{"compound": "MoMn2MgO6", "space_group": "P-1", "method": "r2SCAN+U", "cell volume V [Å³]": 229.4, "number of formula units Z": 2, "volume per atom [Å³]": 11.47}
{"compound": "Rh3B2", "space_group": "R-3c", "method": "r2SCAN", "cell volume V (hexagonal axes, Z = 6) [Å³]": 330.3, "volume per atom [Å³]": 11.01}